At the GGA-PBEsol level, cubic Co₇Sn (space group Fm3̄m) (remark: another spin order may be lower) shows a total spin moment of 9.76 μB per formula unit.
According to GGA-PBEsol, trigonal Hf₂TiAu₉ (space group P3̄m1) (remark: another spin order may be lower) has a total spin moment of 1.75 μB per formula unit.
According to r²SCAN, Th2Si (space group I4/m) has a total spin moment of 0.00 μB per formula unit.
According to r2SCAN+rVV10, orthorhombic RbGd₂CuSe₄ (space group Cmcm) has a total spin moment of 0.00 μB per formula unit.
According to r²SCAN, Mg5Fe3H20 (space group Cm) has a total spin moment of 0.00 μB per formula unit.
According to r²SCAN, cubic WMnSb (space group F4̄3m) has a total spin moment of 0.00 μB per formula unit.
According to r2SCAN+rVV10, rhombohedral MgSi₂H₂Br₂ (space group R3̄m) has a total spin moment of 0.00 μB per formula unit.
At the r²SCAN level, monoclinic V₁₅OsB₁₆ (space group Pm) shows a total spin moment of 0.00 μB per formula unit.